According to r2SCAN meta-GGA, a random alloy of Gd0.375Y0.625VO4 (I41/amd) has a D_calc of 4.71 g cm⁻³ and an excess volume relative to Vegard's law of 0.0 %.
At the MACE-MPA-0 (machine-learned potential) level, tetragonal intermetallic TiPd2Zn (I4/mmm) shows a G_Hill of 52.12 GPa, a VRH Young's modulus of 139.1 GPa, a C11 of 182.0 GPa, a C12 of 113.1 GPa, a C13 of 121.6 GPa and a C33 of 182.8 GPa.
At the SevenNet-l3i5 (machine-learned potential) level, Li3NpS4 (Fmmm) shows an enthalpy of formation of -1.26 eV atom⁻¹.
According to r2SCAN with HSE06 band edges, a Li substitutional on Zn (LiZn) in chalcopyrite ZnGeAs2 (in the growth regime where the defect forms most readily) has a ΔH_f (E_F = E_VBM + E_g/2) of 0.23 eV.